Computed values

Calculations on NaTlMg2Cl8 (P2/m) with r²SCAN yield a formation energy relative to the convex hull of 45 meV atom⁻¹, an E_coh per atom of 3.10 eV atom⁻¹, a density of 3.25 g cm⁻³ and a DFT+SOC formation energy of -1.677 eV atom⁻¹.
Calculations on SmP3O9 (C2221) with r²SCAN (remark: 4f levels left out) yield a formation energy relative to the convex hull of 0.0 meV atom⁻¹ and a density of 3.76 g cm⁻³.
With r2SCAN+rVV10, we obtain for C4H5GdN2O7S (P21/c) a formation energy relative to the convex hull of 96 meV atom⁻¹, an E_coh per atom of 5.16 eV atom⁻¹ and a density of 3.06 g cm⁻³.
With r2SCAN+rVV10, we obtain for Cs3Cd2Br5Cl2 (I4/mmm) a formation energy relative to the convex hull of 31 meV atom⁻¹, an E_coh per atom of 2.92 eV atom⁻¹ and a density of 4.34 g cm⁻³.
With r²SCAN, we obtain for Na3ErV2O8 (P2_1/c) (remark: 4f levels left out) a formation energy relative to the convex hull of 0.0 meV atom⁻¹ and a density of 4.09 g cm⁻³.
With r2SCAN+rVV10, we obtain for C8F8 (I4_1/a) a formation energy relative to the convex hull of 330 meV atom⁻¹, an E_coh per atom of 5.24 eV atom⁻¹ and a density of 2.18 g cm⁻³. Experiment gives C8F8 (phase not stated) a density of 2.7 g/cm³.
Calculations on KCuGaF6 (Pnma) with r2SCAN+U yield a formation energy relative to the convex hull of 0.0 meV atom⁻¹ and a density of 3.96 g cm⁻³.
Calculations on ZnTaNbO6 (P2_12_12) with r²SCAN yield a formation energy relative to the convex hull of 0.0 meV atom⁻¹, an E_coh per atom of 6.38 eV atom⁻¹, a density of 7.06 g cm⁻³ and a DFT+SOC formation energy of -2.720 eV atom⁻¹.
With r2SCAN+rVV10, we obtain for C17H15NO5 (P-1) a formation energy relative to the convex hull of 330 meV atom⁻¹, an E_coh per atom of 5.02 eV atom⁻¹ and a density of 1.49 g cm⁻³.
With r²SCAN, we obtain for Cs2CuAuH6 (I4/mmm) a formation energy relative to the convex hull of 51 meV atom⁻¹, an E_coh per atom of 2.43 eV atom⁻¹, a density of 4.93 g cm⁻³ and a DFT+SOC formation energy of -0.172 eV atom⁻¹.